{"formula": "B1 Ca2 Cl1 N2", "sg": "Pnma, #62", "case": "positive charge carriers (holes)", "xc": "r2SCAN + SOC", "Seebeck coefficient at 300 K (doping 1e+18 per cm³) [μV/K]": 715, "Seebeck coefficient at 300 K (doping 1e+19 per cm³) [μV/K]": 517, "Seebeck coefficient at 300 K (doping 1e+20 per cm³) [μV/K]": 321, "Seebeck coefficient at 300 K (doping 1e+21 per cm³) [μV/K]": 140}
{"formula": "Cr1 Mo1 O7 V1", "sg": "P-1, #2", "case": "Vac_Cr[0] defect, Cr-rich regime", "xc": "r2SCAN+U", "formation energy [eV]": 9.32}
{"formula": "Ge1 O6 Sn1 Zn2", "sg": "R3, #146", "xc": "PBEsol", "hole mass (harmonic mean over directions) [m_e]": 2.197, "shear modulus (Hill average) [GPa]": 47.25, "Young's modulus (Hill average) [GPa]": 129.5, "elastic constant C11 [GPa]": 317.3, "elastic constant C12 [GPa]": 152.5}
{"formula": "U2TcN2", "sg": "I4/mmm", "xc": "r2SCAN", "elongation of the equilibrium shape": 1, "flatness of the equilibrium shape": 1.082, "share of the equilibrium shape on its main form of face [%]": 32, "mean surface energy of the equilibrium shape [J/m²]": 1.63, "formation energy of a 5 nm particle [eV per atom]": -0.981, "sphericity of the equilibrium shape": 0.95}